First-principles data

Within HSE, CdIn2SiAs4 (I-42m) is found to have a calculated minimum direct band gap of 0.98 eV and a calculated Eg^SOC of 0.90 eV.
Within r²SCAN+rVV10, K3LaU2S6 (C2/m, no. 12) is found to have a calculated minimum direct band gap of 0.11 eV and a calculated Eg^SOC of 0.00 eV.